Calculated properties

Crystal; Space group; Method; Result
Ti₂ReZn; P4/mmm; DFT-r2SCAN; "energy above hull 0.0 meV/atom; cohesive energy 5.01 eV/atom; states at Fermi level 0.62 per eV per atom; unenhanced Sommerfeld coefficient 5.84 mJ/(mol K²); density 9.47 g/cm³; formation energy with spin-orbit coupling -0.398 eV/atom"
CaLa₃Zn₄; P4/mmm; DFT-r2SCAN; "energy above hull 11 meV/atom; cohesive energy 2.78 eV/atom; states at Fermi level 0.68 per eV per atom; unenhanced Sommerfeld coefficient 12.80 mJ/(mol K²); density 5.73 g/cm³"
La₃Pd₂Pt₂Ge₄; Immm; DFT-r2SCAN; "energy above hull 0.0 meV/atom; cohesive energy 5.33 eV/atom; states at Fermi level 0.63 per eV per atom; unenhanced Sommerfeld coefficient 16.3 mJ/(mol K²); density 9.25 g/cm³; formation energy with spin-orbit coupling -1.059 eV/atom"
Mn₂WGa; Fm-3m; DFT-r2SCAN; "energy above hull 154 meV/atom; cohesive energy 4.31 eV/atom; states at Fermi level 0.40 per eV per atom; unenhanced Sommerfeld coefficient 3.76 mJ/(mol K²); density 10.65 g/cm³; formation energy with spin-orbit coupling 0.020 eV/atom"
Ce₃Sn₅; Cmcm; DFT-r2SCAN; "energy above hull 6 meV/atom; cohesive energy 4.24 eV/atom; states at Fermi level 0.82 per eV per atom; unenhanced Sommerfeld coefficient 15.52 mJ/(mol K²); density 7.43 g/cm³; formation energy with spin-orbit coupling -0.709 eV/atom"
Ba₃Mg₂Bi₄; C2/m; r²SCAN+rVV10; "energy above hull 5 meV/atom; cohesive energy 3.21 eV/atom; states at Fermi level 0.13 per eV per atom; unenhanced Sommerfeld coefficient 2.79 mJ/(mol K²); density 6.48 g/cm³; formation energy with spin-orbit coupling -0.919 eV/atom"
CaFe₃Al₉; C2/m; DFT-r2SCAN; "energy above hull 1 meV/atom; cohesive energy 3.99 eV/atom; states at Fermi level 0.34 per eV per atom; unenhanced Sommerfeld coefficient 10.5 mJ/(mol K²); density 3.77 g/cm³"
InTi₂F₈; Immm; r²SCAN+U; "energy above hull 141 meV/atom; states at Fermi level 0.16 per eV per atom; unenhanced Sommerfeld coefficient 4.2 mJ/(mol K²); density 3.28 g/cm³"
SrAsP₂; C2/m; DFT-r2SCAN; "energy above hull 35 meV/atom; cohesive energy 3.59 eV/atom; states at Fermi level 0.03 per eV per atom; unenhanced Sommerfeld coefficient 0.24 mJ/(mol K²); density 3.99 g/cm³"
HfZr2Rh; P4/mmm; DFT-r2SCAN; "energy above hull 60 meV/atom; cohesive energy 6.21 eV/atom; states at Fermi level 1.03 per eV per atom; unenhanced Sommerfeld coefficient 9.72 mJ/(mol K²); density 9.62 g/cm³; formation energy with spin-orbit coupling -0.419 eV/atom"
Mn2AuN; P21/m; DFT-r2SCAN; "energy above hull 28 meV/atom; cohesive energy 4.12 eV/atom; states at Fermi level 0.34 per eV per atom; unenhanced Sommerfeld coefficient 3.20 mJ/(mol K²); density 10.24 g/cm³; formation energy with spin-orbit coupling -0.456 eV/atom"
Y5Pd2Al; I4/mcm; DFT-r2SCAN; "energy above hull 21 meV/atom; cohesive energy 4.63 eV/atom; states at Fermi level 0.94 per eV per atom; unenhanced Sommerfeld coefficient 17.76 mJ/(mol K²); density 5.57 g/cm³"
Ca3Ag8Ga3; Immm; DFT-r2SCAN; "energy above hull 85 meV/atom; cohesive energy 2.91 eV/atom; states at Fermi level 0.45 per eV per atom; unenhanced Sommerfeld coefficient 15.0 mJ/(mol K²); density 6.79 g/cm³"
FePd₁₂Ga₃; P4/mmm; DFT-r2SCAN; "energy above hull 49 meV/atom; cohesive energy 4.27 eV/atom; states at Fermi level 0.75 per eV per atom; unenhanced Sommerfeld coefficient 28.3 mJ/(mol K²); density 10.97 g/cm³"
Zr₄Ga₃Ge; Pmm2; DFT-r2SCAN; "energy above hull 0.0 meV/atom; cohesive energy 5.19 eV/atom; states at Fermi level 0.48 per eV per atom; unenhanced Sommerfeld coefficient 9.04 mJ/(mol K²); density 7.04 g/cm³"
LaPtTe; C2/m; r²SCAN+rVV10; "energy above hull 116 meV/atom; cohesive energy 5.66 eV/atom; states at Fermi level 0.04 per eV per atom; unenhanced Sommerfeld coefficient 0.27 mJ/(mol K²); density 9.21 g/cm³; formation energy with spin-orbit coupling -1.345 eV/atom"
SrHg₄F₁₂; Im-3; DFT-r2SCAN; "energy above hull 55 meV/atom; cohesive energy 2.70 eV/atom; states at Fermi level 0.32 per eV per atom; unenhanced Sommerfeld coefficient 12.8 mJ/(mol K²); density 5.83 g/cm³; formation energy with spin-orbit coupling -1.861 eV/atom"
YPd₂Sn₂; P4/nmm; DFT-r2SCAN; "energy above hull 60 meV/atom; cohesive energy 4.50 eV/atom; states at Fermi level 0.49 per eV per atom; unenhanced Sommerfeld coefficient 5.80 mJ/(mol K²); density 8.30 g/cm³; formation energy with spin-orbit coupling -0.731 eV/atom"
Gd₂AgAl₃; R-3m; DFT-r2SCAN; "energy above hull 0.0 meV/atom; cohesive energy 4.11 eV/atom; states at Fermi level 0.49 per eV per atom; unenhanced Sommerfeld coefficient 7.02 mJ/(mol K²); density 6.78 g/cm³"
Pt₃Te₈; R-3; r²SCAN+rVV10; "energy above hull 84 meV/atom; cohesive energy 3.76 eV/atom; states at Fermi level 0.51 per eV per atom; unenhanced Sommerfeld coefficient 13.2 mJ/(mol K²); density 9.66 g/cm³; formation energy with spin-orbit coupling -0.242 eV/atom"
Sc2Pt2In3Ga; Cm; DFT-r2SCAN; "energy above hull 42 meV/atom; cohesive energy 4.48 eV/atom; states at Fermi level 0.38 per eV per atom; unenhanced Sommerfeld coefficient 7.12 mJ/(mol K²); density 9.43 g/cm³; formation energy with spin-orbit coupling -0.791 eV/atom"
HfTiNi₄; F-43m; DFT-r2SCAN; "energy above hull 74 meV/atom; cohesive energy 5.35 eV/atom; states at Fermi level 0.83 per eV per atom; unenhanced Sommerfeld coefficient 11.70 mJ/(mol K²); density 9.93 g/cm³; formation energy with spin-orbit coupling -0.406 eV/atom"
TlSe-type InGaSe2; I4/mcm; r²SCAN+rVV10; "energy above hull 38 meV/atom; cohesive energy 3.40 eV/atom; states at Fermi level 0.07 per eV per atom; unenhanced Sommerfeld coefficient 0.64 mJ/(mol K²); density 5.67 g/cm³"
YAuZn₄; P-6m2; DFT-r2SCAN; "energy above hull 17 meV/atom; cohesive energy 2.67 eV/atom; states at Fermi level 0.33 per eV per atom; unenhanced Sommerfeld coefficient 4.68 mJ/(mol K²); density 8.77 g/cm³; formation energy with spin-orbit coupling -0.445 eV/atom"
Ti3Pd7; C2/m; DFT-r2SCAN; "energy above hull 27 meV/atom; cohesive energy 4.90 eV/atom; states at Fermi level 0.56 per eV per atom; unenhanced Sommerfeld coefficient 13.3 mJ/(mol K²); density 9.89 g/cm³"
La3Ag2Au4; C2/m; DFT-r2SCAN; "energy above hull 8 meV/atom; cohesive energy 4.18 eV/atom; states at Fermi level 0.76 per eV per atom; unenhanced Sommerfeld coefficient 16.20 mJ/(mol K²); density 10.76 g/cm³; formation energy with spin-orbit coupling -0.724 eV/atom"
Ca2MgAl2; Immm; DFT-r2SCAN; "energy above hull 73 meV/atom; cohesive energy 2.80 eV/atom; states at Fermi level 0.51 per eV per atom; unenhanced Sommerfeld coefficient 6.00 mJ/(mol K²); density 1.97 g/cm³"
SrAg₂InSn; Imm2; DFT-r2SCAN; "energy above hull 39 meV/atom; cohesive energy 2.99 eV/atom; states at Fermi level 0.40 per eV per atom; unenhanced Sommerfeld coefficient 4.75 mJ/(mol K²); density 6.96 g/cm³; formation energy with spin-orbit coupling -0.355 eV/atom"
RuPdGa2; Fm-3m; DFT-r2SCAN; "energy above hull 82 meV/atom; cohesive energy 4.47 eV/atom; states at Fermi level 0.41 per eV per atom; unenhanced Sommerfeld coefficient 3.84 mJ/(mol K²); density 10.38 g/cm³"
LaAgZn₂; Pnma; DFT-r2SCAN; "energy above hull 10 meV/atom; cohesive energy 2.77 eV/atom; states at Fermi level 0.71 per eV per atom; unenhanced Sommerfeld coefficient 6.68 mJ/(mol K²); density 7.52 g/cm³"
LaSb₃; Pm-3m; r²SCAN+rVV10; "energy above hull 109 meV/atom; cohesive energy 3.83 eV/atom; states at Fermi level 0.56 per eV per atom; unenhanced Sommerfeld coefficient 5.24 mJ/(mol K²); density 7.51 g/cm³; formation energy with spin-orbit coupling -0.675 eV/atom"
Ti4Ni15Zn; P4/mmm; DFT-r2SCAN; "energy above hull 1 meV/atom; cohesive energy 4.90 eV/atom; states at Fermi level 0.25 per eV per atom; unenhanced Sommerfeld coefficient 12.0 mJ/(mol K²); density 8.35 g/cm³"